{"compound": "orthorhombic HfPtSi", "space_group": "Pnma", "system": "germanium on the silicon site, 1 in every 8 substituted", "method": "r2SCANh+SOC", "calculated HOMO-LUMO gap [eV]": 0.000}